Computed values

formula  symmetry  method  result
IrCo2  C2/m  TM  total magnetic moment per formula unit 4.00 μB
SrNi2Ge  P63/mmc  r²SCAN  total spin moment 0.00 μB per formula unit
Al2S3  R-3c  r²SCAN  magnetic moment 0.00 μB/formula unit
Hf2NiCu3  P4mm  r²SCAN  net magnetic moment 0.25 μB per formula unit